Computed values

- La-Al compound La4Al (C2/m): r2SCAN 11 component of the elastic stiffness tensor in Voigt notation 72.0 GPa, 12 component of the elastic stiffness tensor in Voigt notation 8.3 GPa, 13 component of the elastic stiffness tensor in Voigt notation 13.3 GPa, 22 component of the elastic stiffness tensor in Voigt notation 45.1 GPa, 23 component of the elastic stiffness tensor in Voigt notation 26.7 GPa, 33 component of the elastic stiffness tensor in Voigt notation 40.5 GPa
- thiospinel NiFe2S4: r2SCAN 11 component of the elastic stiffness tensor in Voigt notation 190 GPa, 12 component of the elastic stiffness tensor in Voigt notation 67.0 GPa, 44 component of the elastic stiffness tensor in Voigt notation 54.5 GPa
- potassium bismuth copper sulfide KBi2CuS4 (Cmc2_1): r2SCAN 44 component of the elastic stiffness tensor in Voigt notation 16.8 GPa, 55 component of the elastic stiffness tensor in Voigt notation 17.3 GPa, 66 component of the elastic stiffness tensor in Voigt notation 26.4 GPa
- Sr-Mg-Al compound SrMg3Al (P2_1/m): r2SCAN 46 component of the elastic stiffness tensor in Voigt notation -1.4 GPa
- zirconium iron silicide Zr3FeSi3 (C2/m): r2SCAN 44 component of the elastic stiffness tensor in Voigt notation 123 GPa, 55 component of the elastic stiffness tensor in Voigt notation 90.7 GPa, 66 component of the elastic stiffness tensor in Voigt notation 106 GPa, 15 component of the elastic stiffness tensor in Voigt notation -10.2 GPa, 25 component of the elastic stiffness tensor in Voigt notation 8.2 GPa, 35 component of the elastic stiffness tensor in Voigt notation 3.7 GPa
- Zn7Al (I4/mmm): r2SCAN 11 component of the elastic stiffness tensor in Voigt notation 146 GPa, 12 component of the elastic stiffness tensor in Voigt notation 58.8 GPa, 13 component of the elastic stiffness tensor in Voigt notation 58.0 GPa, 33 component of the elastic stiffness tensor in Voigt notation 146 GPa, 44 component of the elastic stiffness tensor in Voigt notation -0.4 GPa, 66 component of the elastic stiffness tensor in Voigt notation 0.6 GPa
- Sr3(BO3)As (P6_3/mmc): r2SCAN 11 component of the elastic stiffness tensor in Voigt notation 141 GPa, 12 component of the elastic stiffness tensor in Voigt notation 37.1 GPa, 13 component of the elastic stiffness tensor in Voigt notation 29.0 GPa, 33 component of the elastic stiffness tensor in Voigt notation 82.9 GPa, 44 component of the elastic stiffness tensor in Voigt notation 33.7 GPa
- BaGaCr2O8 (P-3): r2SCAN+U 11 component of the elastic stiffness tensor in Voigt notation 74.9 GPa, 12 component of the elastic stiffness tensor in Voigt notation 0.5 GPa, 13 component of the elastic stiffness tensor in Voigt notation 29.5 GPa, 33 component of the elastic stiffness tensor in Voigt notation 86.9 GPa, 44 component of the elastic stiffness tensor in Voigt notation 38.6 GPa, 14 component of the elastic stiffness tensor in Voigt notation 2.6 GPa
- Bi2V3(PO4)6 (P1): r2SCAN+U 24 component of the elastic stiffness tensor in Voigt notation -5.3 GPa, 25 component of the elastic stiffness tensor in Voigt notation 4.1 GPa, 26 component of the elastic stiffness tensor in Voigt notation -0.8 GPa, 34 component of the elastic stiffness tensor in Voigt notation 1.7 GPa, 35 component of the elastic stiffness tensor in Voigt notation 2.3 GPa, 36 component of the elastic stiffness tensor in Voigt notation 1.4 GPa
- Cr2MnGaN (Pmm2): r2SCAN 44 component of the elastic stiffness tensor in Voigt notation 41.3 GPa, 55 component of the elastic stiffness tensor in Voigt notation 52.7 GPa, 66 component of the elastic stiffness tensor in Voigt notation 52.4 GPa
- C6H8BaN6O8 (P-1): r2SCAN+rVV10 45 component of the elastic stiffness tensor in Voigt notation -14.4 GPa, 46 component of the elastic stiffness tensor in Voigt notation 2.0 GPa, 56 component of the elastic stiffness tensor in Voigt notation -5.3 GPa
- Hf2ON2 (P1): r2SCAN 44 component of the elastic stiffness tensor in Voigt notation 111 GPa, 55 component of the elastic stiffness tensor in Voigt notation 107 GPa, 66 component of the elastic stiffness tensor in Voigt notation 106 GPa, 14 component of the elastic stiffness tensor in Voigt notation 0.2 GPa, 15 component of the elastic stiffness tensor in Voigt notation -0.1 GPa, 16 component of the elastic stiffness tensor in Voigt notation 0.2 GPa
- Ni-Ir compound Ni7Ir3 (C2/m): r2SCAN 44 component of the elastic stiffness tensor in Voigt notation 144 GPa, 55 component of the elastic stiffness tensor in Voigt notation 82.9 GPa, 66 component of the elastic stiffness tensor in Voigt notation 137 GPa, 15 component of the elastic stiffness tensor in Voigt notation 28.6 GPa, 25 component of the elastic stiffness tensor in Voigt notation -1.1 GPa, 35 component of the elastic stiffness tensor in Voigt notation -29.0 GPa
- C7H5F2NO (P2_1): r2SCAN+rVV10 44 component of the elastic stiffness tensor in Voigt notation 7.7 GPa, 55 component of the elastic stiffness tensor in Voigt notation 6.1 GPa, 66 component of the elastic stiffness tensor in Voigt notation 9.0 GPa, 15 component of the elastic stiffness tensor in Voigt notation 1.6 GPa, 25 component of the elastic stiffness tensor in Voigt notation 1.5 GPa, 35 component of the elastic stiffness tensor in Voigt notation 1.9 GPa
- C5H8N4O6 (P-1): r2SCAN+rVV10 44 component of the elastic stiffness tensor in Voigt notation 19.5 GPa, 55 component of the elastic stiffness tensor in Voigt notation 14.2 GPa, 66 component of the elastic stiffness tensor in Voigt notation 8.3 GPa, 14 component of the elastic stiffness tensor in Voigt notation 3.4 GPa, 15 component of the elastic stiffness tensor in Voigt notation 8.7 GPa, 16 component of the elastic stiffness tensor in Voigt notation -4.0 GPa
- magnesium iron gallium oxide MgFeGa4O8 (Cm): r2SCAN+U 44 component of the elastic stiffness tensor in Voigt notation 27.9 GPa, 55 component of the elastic stiffness tensor in Voigt notation 31.4 GPa, 66 component of the elastic stiffness tensor in Voigt notation 89.6 GPa, 15 component of the elastic stiffness tensor in Voigt notation -21.4 GPa, 25 component of the elastic stiffness tensor in Voigt notation 20.2 GPa, 35 component of the elastic stiffness tensor in Voigt notation 1.2 GPa
- ordered AgIn0.5Al0.5 (Pmm2): r2SCAN 11 component of the elastic stiffness tensor in Voigt notation 86.1 GPa, 12 component of the elastic stiffness tensor in Voigt notation 74.7 GPa, 13 component of the elastic stiffness tensor in Voigt notation 63.5 GPa, 22 component of the elastic stiffness tensor in Voigt notation 105 GPa, 23 component of the elastic stiffness tensor in Voigt notation 72.2 GPa, 33 component of the elastic stiffness tensor in Voigt notation 162 GPa
- lanthanum magnesium germanide La2Mg6Ge3 (P-62m): r2SCAN 11 component of the elastic stiffness tensor in Voigt notation 108 GPa, 12 component of the elastic stiffness tensor in Voigt notation 24.7 GPa, 13 component of the elastic stiffness tensor in Voigt notation 31.5 GPa, 33 component of the elastic stiffness tensor in Voigt notation 112 GPa, 44 component of the elastic stiffness tensor in Voigt notation 45.9 GPa
- strontium lanthanum telluride SrLa4Te5 (I4/mmm): r2SCAN+rVV10 11 component of the elastic stiffness tensor in Voigt notation 90.6 GPa, 12 component of the elastic stiffness tensor in Voigt notation 64.6 GPa, 13 component of the elastic stiffness tensor in Voigt notation 13.1 GPa, 33 component of the elastic stiffness tensor in Voigt notation 134 GPa, 44 component of the elastic stiffness tensor in Voigt notation 11.0 GPa, 66 component of the elastic stiffness tensor in Voigt notation 65.5 GPa
- C9H14Br2O2 (P-1): r2SCAN+rVV10 45 component of the elastic stiffness tensor in Voigt notation 0.1 GPa, 46 component of the elastic stiffness tensor in Voigt notation 0.3 GPa, 56 component of the elastic stiffness tensor in Voigt notation -1.3 GPa
- La-Mg-Pt-Zn compound LaMgPtZn2 (Imm2): r2SCAN 44 component of the elastic stiffness tensor in Voigt notation 37.6 GPa, 55 component of the elastic stiffness tensor in Voigt notation 34.7 GPa, 66 component of the elastic stiffness tensor in Voigt notation 26.4 GPa
- gallium vanadium oxide Ga2V3O8 (C2/c): r2SCAN+U 44 component of the elastic stiffness tensor in Voigt notation 70.6 GPa, 55 component of the elastic stiffness tensor in Voigt notation 89.1 GPa, 66 component of the elastic stiffness tensor in Voigt notation 55.1 GPa, 15 component of the elastic stiffness tensor in Voigt notation -0.8 GPa, 25 component of the elastic stiffness tensor in Voigt notation -3.2 GPa, 35 component of the elastic stiffness tensor in Voigt notation -0.5 GPa
- Ti-Pd-In compound Ti4PdIn (P4/mmm): r2SCAN 11 component of the elastic stiffness tensor in Voigt notation 202 GPa, 12 component of the elastic stiffness tensor in Voigt notation 84.9 GPa, 13 component of the elastic stiffness tensor in Voigt notation 113 GPa, 33 component of the elastic stiffness tensor in Voigt notation 137 GPa, 44 component of the elastic stiffness tensor in Voigt notation 94.9 GPa, 66 component of the elastic stiffness tensor in Voigt notation 64.5 GPa
- Ni3TeO6 (P21/c): r2SCAN+U 44 component of the elastic stiffness tensor in Voigt notation 91.8 GPa, 55 component of the elastic stiffness tensor in Voigt notation 89.9 GPa, 66 component of the elastic stiffness tensor in Voigt notation 84.2 GPa, 15 component of the elastic stiffness tensor in Voigt notation 2.9 GPa, 25 component of the elastic stiffness tensor in Voigt notation 9.2 GPa, 35 component of the elastic stiffness tensor in Voigt notation -1.2 GPa